| crystal | symmetry | system | theory | work of adhesion to Cu(111) by r2SCAN+rVV10 [J/m²] | wetting ratio with Cu(111) by r2SCAN+rVV10 | energy of the interface with Cu(111) by r2SCAN+rVV10 [J/m²] |
|---|---|---|---|---|---|---|
| Zr5YN6 | P-3m1, trigonal | partner: Cu(111) | r2SCAN+rVV10 | 2.09 | 0.56 | 1.55 |